First-principles data

SrYCuTe2S (space group Cmcm), n-type conduction | r²SCAN + SOC (remark: The undoped crystal's own electrons and holes change the coefficient by 10 μV/K or more up to 10¹⁸ per cm³ at 900 K, and the second set's often at heavier doping and lower temperature too. Those values hang on the gap, and on giving electrons and holes the same relaxation time. r2SCAN usually makes a gap too narrow. HSE06 gives these bands a gap of 1.04 eV) | (S²σ/τ)_max at T = 300 K: 3.2 ×10¹⁰ W/(m K² s) | (S²σ/τ)_max at T = 600 K: 8.7 ×10¹⁰ W/(m K² s) | (S²σ/τ)_max at T = 900 K: 16 ×10¹⁰ W/(m K² s)
non-crystalline Te50Se39Sb11 | r²SCAN+rVV10 (remark: a learned potential made the glass; this method failed its lab check; its conductivities tend to be low) | Allen-Feldman thermal conductivity at 100 K: 0.141 W m⁻¹ K⁻¹ | Allen-Feldman thermal conductivity at 150 K: 0.147 W m⁻¹ K⁻¹ | Allen-Feldman thermal conductivity at 200 K: 0.149 W m⁻¹ K⁻¹ | Allen-Feldman thermal conductivity at 250 K: 0.150 W m⁻¹ K⁻¹ | Allen-Feldman thermal conductivity at 400 K: 0.151 W m⁻¹ K⁻¹ | Allen-Feldman thermal conductivity at 500 K: 0.152 W m⁻¹ K⁻¹